Computed values

dielectric-dependent PBE0 gives Mg0.7Al0.3O1.15 on a GaN substrate (remark: a learned potential made the glass) a calculated insulator band gap of 6.147 eV.
r2SCAN+U+rVV10 gives Fr2LiCrCl6 (P-3m1) a minimum chromium–chlorine bond distance d_min of 2.37 Å, a minimum lithium–chlorine bond distance d_min of 2.51 Å and a minimum francium–chlorine bond distance d_min of 3.62 Å.
r2SCAN predicts that the (11-28) facet of thulium borate (P-62c, No. 190) has a surface energy σ of 1.09 J/m2.
r2SCAN predicts that TiMoCrMn (F-43m) has a Re ε_r at 633 nm wavelength of 13 and an imaginary dielectric function ε_2(633 nm) of 37.
r2SCAN predicts that the (001) surface of Sr2PdAuIn4 (Amm2) (ending in half a plane of Sr over Sr, 2 In and Pd) has a vacuum work function of 2.55 eV.
r2SCAN+rVV10 gives Fr2FeSe2 (Ibam, No. 72) a volume of 36.0 Å³/atom.
r2SCAN gives V5Cr4Ru (P4/mmm) a free-carrier plasma frequency of 4.94 eV, a root mean square (RMS) electron velocity on the Fermi surface of 4.13 ×10⁵ m/s, a bulk resistivity × electron mean free path of 9.48 ×10⁻¹⁶ Ω m², a lowest Drude plasma frequency of 3.75 eV, a maximum plasma frequency of 5.44 eV and a ρλ along the most favorable axis of 7.86 ×10⁻¹⁶ Ω m².
r2SCAN gives Hf3Zr6N (Cmc2_1, No. 36) an electric field gradient (EFG) V_zz at nitrogen nuclei of -0.39 ×10²¹ V/m², a N-site field-gradient asymmetry parameter of 0.69, an absolute value of the nuclear quadrupole coupling constant of nitrogen of 0.192 MHz and a highest pure quadrupole resonance frequency of nitrogen of 0.177 MHz.
WC predicts that YNi2In4 (I4/mmm) has a volume of 19.3 Å³/atom.
rev-vdW-DF2 predicts that NbRuGe (P-6m2, No. 187) has a calculated energy gap of 0.00 eV.
r2SCAN predicts that an interstitial fluorine atom in amorphous Hf18.18Si18.18N18.18O45.45 (at.%) (mean across sites) (remark: the same calculation in HSE06 failed its lab check in oxides; a learned potential made the glass) has an ε(−1/0) − E_v of 0.30 eV.
PBEsol predicts that neutral interstitial sulfur in SrSnS3 (Cmcm, No. 63) (30-atom supercell, referenced to the pure elements) has a ΔE_f of 1.21 eV.
r2SCAN+rVV10 predicts that ZnBeSe2 (I-42d) has a net magnetization of 0.00 μ_B/atom.
r2SCAN predicts that MgNb2Pd9 (P4/mmm, No. 123) has a free-carrier plasma frequency of 2.09 eV, a root mean square (RMS) electron velocity on the Fermi surface of 3.47 ×10⁵ m/s, a bulk resistivity × electron mean free path of 46.3 ×10⁻¹⁶ Ω m², a lowest Drude plasma frequency of 1.52 eV, a maximum plasma frequency of 2.33 eV and a ρλ along the most favorable axis of 36.5 ×10⁻¹⁶ Ω m².
HSE06 predicts that BaMgBiI (R-3m, No. 166) has a calculated lowest direct bandgap of 1.74 eV, a bandgap calculated with spin–orbit coupling (SOC) of 1.14 eV and a calculated smallest same-k valence-to-conduction gap with SOC of 1.16 eV.
r2SCAN+rVV10 predicts that SrLa2Te4 (Cmcm, No. 63) has a shear modulus of elasticity of 15.9 GPa, an elastic modulus of 42.1 GPa, a negative ratio of transverse to axial strain of 0.33, a density of 5.46 g cm⁻³, a bulk modulus −V(∂P/∂V) of 40.5 GPa and an A_U of 0.58.
r2SCAN predicts that TeSe2 (P2/c, No. 13) has a density of 4.76 g cm⁻³, an E_hull (compound itself excluded from the hull) of 21 meV per atom and an atomization energy per atom of 2.43 eV per atom.
r2SCAN+U predicts that CoGe(BO3)2 (R-3, No. 148) has a B/G of 1.88, a longitudinal speed of sound of 8.18 km/s, a transverse elastic wave velocity v_t of 4.56 km/s, a Debye sound velocity v_D of 5.08 km/s, a T_D of 734 K and an amorphous limit of the lattice thermal conductivity of 2.3 W/mK.
r2SCAN gives Ca2Mn2Ge2N (C2/m) a volume of 17.7 Å³/atom.
r2SCAN predicts that Na2LiScCl6 (R3, No. 146) has an n-type DOS effective mass of 19 m_e, an effective conduction band density of states (300 K) of 2e+21 per cm³, an energy of the next conduction band above the lowest one of 0.00 eV, a m_h of 4.4 m_e, a m*_DOS,h of 5.9 m_e and an effective density of states at the valence band edge at room temperature of 3.6e+20 per cm³.
r2SCAN predicts that lithium sodium carbonate (P-62m, No. 189) has an effective mass of conduction electrons within the a–b plane of 0.70 m_e and an electron effective mass m_e* along the c direction of 0.59 m_e.
r2SCAN predicts that Cu3Ni (I4/mmm) has an ab-plane ρ × λ of 8.665 10⁻¹⁶ Ω m² and a ρ_0λ along c of 7.473 10⁻¹⁶ Ω m².
r2SCAN gives Ta3Nb4Sn (P4/mmm, No. 123) a ΔH_f of -0.04 eV per atom.
r2SCAN gives Ni8Si2As (C2/m, No. 12) an ε_2^inter(0.5 eV) of 67, an ε_2^inter(0.75 eV) of 44, an ε_2^inter(1 eV) of 35, an ε_2^inter(1.25 eV) of 28, an ε_2^inter(1.5 eV) of 23 and an ε_2^inter(2 eV) of 16.